Computed values

With r²SCAN+rVV10, we obtain for Bi₂Cl₉Na₃ in P321 a Bi 6s electron count per atom (filled states) of 2.0, a Bi 6s-band center vs. VBM (occupied states) of -9.07 eV, a Bi 6p electron count per atom (filled states) of 1.8, a Cl 3p electron count per atom (filled states) of 5.6 and a Cl 3p-band center vs. VBM (occupied states) of -1.88 eV.
With r2SCAN, we obtain for Ge₄Hf₃Y₂ in P4₁2₁2 an Y 4d electron count per atom (filled states) of 2.1, a DOS-weighted average of E − EF over occupied Y 4d states of -2.29 eV, a Hf 5d electron count per atom (filled states) of 3.1, a DOS-weighted average of E − EF over occupied Hf 5d states of -2.13 eV, a Ge 4s electron count per atom (filled states) of 1.3 and a DOS-weighted average of E − EF over occupied Ge 4s states of -8.93 eV.
Calculations on Mg3PdPt2In3 in P-62m with r2SCAN yield a Pd 4d electron count per atom (filled states) of 9.4, a DOS-weighted average of E − EF over occupied Pd 4d states of -3.53 eV, a Pt 5d electron count per atom (filled states) of 9.3, a DOS-weighted average of E − EF over occupied Pt 5d states of -3.12 eV, an In 5s electron count per atom (filled states) of 1.3 and a DOS-weighted average of E − EF over occupied In 5s states of -5.90 eV.
Calculations on Zr2Pt2Zn15 in R-3m with r2SCAN yield a Zr 4d electron count per atom (filled states) of 3.7, a DOS-weighted average of E − EF over occupied Zr 4d states of -1.85 eV, a Pt 5d electron count per atom (filled states) of 9.3, a DOS-weighted average of E − EF over occupied Pt 5d states of -3.38 eV, a Zn 3d electron count per atom (filled states) of 10 and a DOS-weighted average of E − EF over occupied Zn 3d states of -7.72 eV.
With r2SCAN, we obtain for NiRhRuTa in Pmmm a Ta 5d electron count per atom (filled states) of 3.8, a DOS-weighted average of E − EF over occupied Ta 5d states of -3.31 eV, a Ni 3d electron count per atom (filled states) of 8.7, a DOS-weighted average of E − EF over occupied Ni 3d states of -2.09 eV, a Ru 4d electron count per atom (filled states) of 7.3 and a DOS-weighted average of E − EF over occupied Ru 4d states of -2.73 eV.
With r²SCAN+rVV10, we obtain for CsNpTe₂ in P6₃/mmc a Cs 5p electron count per atom (filled states) of 6.0, a Cs 5p-band center vs. VBM (occupied states) of -9.39 eV, a Np 6d electron count per atom (filled states) of 1.9, a Np 5f electron count per atom (filled states) of 4.2, a Np 5f-band center vs. VBM (occupied states) of -0.86 eV and a Te 5s electron count per atom (filled states) of 1.7.
Calculations on Co₂PdSb₄Ti₈ in I4̄2m with r2SCAN yield a Ti 3d electron count per atom (filled states) of 3.0, a DOS-weighted average of E − EF over occupied Ti 3d states of -1.79 eV, a Co 3d electron count per atom (filled states) of 7.8, a DOS-weighted average of E − EF over occupied Co 3d states of -2.33 eV, a Pd 4d electron count per atom (filled states) of 9.4 and a DOS-weighted average of E − EF over occupied Pd 4d states of -3.47 eV.
With r²SCAN+rVV10, we obtain for C20H22Cl2CuN2O2 in P-1 a C 2p electron count per atom (filled states) of 2.7, a C 2p-band center vs. VBM (occupied states) of -5.53 eV, an O 2p electron count per atom (filled states) of 4.7, an O 2p-band center vs. VBM (occupied states) of -4.19 eV, a Cl 3p electron count per atom (filled states) of 5.1 and a Cl 3p-band center vs. VBM (occupied states) of -4.23 eV.
Calculations on PdPrSn in P6̄2m with r2SCAN yield a Pr 5d electron count per atom (filled states) of 2.2, a DOS-weighted average of E − EF over occupied Pr 5d states of -2.42 eV, a Pd 4d electron count per atom (filled states) of 9.3, a DOS-weighted average of E − EF over occupied Pd 4d states of -3.48 eV, a Sn 5s electron count per atom (filled states) of 1.4 and a DOS-weighted average of E − EF over occupied Sn 5s states of -7.68 eV.
Calculations on PoRb₂Se₂Ti in C2/m with r²SCAN+rVV10 yield a Rb 4p electron count per atom (filled states) of 6.0, a Rb 4p-band center vs. VBM (occupied states) of -10.78 eV, a Ti 3d electron count per atom (filled states) of 2.7, a Ti 3d-band center vs. VBM (occupied states) of -1.90 eV, a Po 6p electron count per atom (filled states) of 4.8 and a Po 6p-band center vs. VBM (occupied states) of -0.86 eV.
With r2SCAN, we obtain for Ba3LaRu2O9 in P63/mmc a Ru 4d electron count per atom (filled states) of 5.7, a Ru 4d-band center vs. VBM (occupied states) of -4.30 eV, an O 2p electron count per atom (filled states) of 4.9 and an O 2p-band center vs. VBM (occupied states) of -3.27 eV.
With r²SCAN+rVV10, we obtain for C16H11FeNO5S2 in P-1 a C 2p electron count per atom (filled states) of 2.6, a C 2p-band center vs. VBM (occupied states) of -5.47 eV, an O 2p electron count per atom (filled states) of 4.4, an O 2p-band center vs. VBM (occupied states) of -6.09 eV, a S 3p electron count per atom (filled states) of 3.9 and a S 3p-band center vs. VBM (occupied states) of -3.10 eV.